Computed values

At the r²SCAN+rVV10 shifted to the HSE06 gap level, Fr$_2$TlScCl$_6$ [Fm$\bar{3}$m] shows a photon energy at which the direct absorption coefficient reaches 10 μm⁻¹ of 5.50 eV, an α at 589 nm (direct transitions only) of 0.00 per μm and an ideal solar cell efficiency for a 0.5 μm thick absorber with direct absorption only of 0.0 %.